Calculated properties

At the r2SCAN level, F₅KZr [P1̄, no. 2] shows a hole effective mass along the a axis of 19 mₑ.
At the r²SCAN+rVV10 level, C11H19N3O3 [P1] shows a m* of holes at 27° from the a-axis of 6.7 mₑ, a hole mass m_h at 10 degrees from [101̄] of 10 mₑ and an effective mass of holes at 10° to the ac-plane normal of 29 mₑ.
At the r2SCAN level, Cr₂K₃MnS₆ [C2/m, no. 12] shows a hole effective mass along [010] of 2.2 mₑ, a hole mass m_h at 17 degrees from [101] of 3.4 mₑ and a hole mass m_h at 7 degrees from [101̄] of 9.9 mₑ.
At the r2SCAN level, Bi₂CuO₇V [P1̄, no. 2] shows a hole effective mass at 10° from the normal to the bc plane of 1.4 mₑ, a hole mass m_h at 7 degrees from [011̄] of 2.7 mₑ and a hole mass m_h at 10 degrees from [011] of 8.4 mₑ.